compound, space group, method, total spin moment per formula unit [μB]
TaHfTe, No. 129, r²SCAN+rVV10, 0.00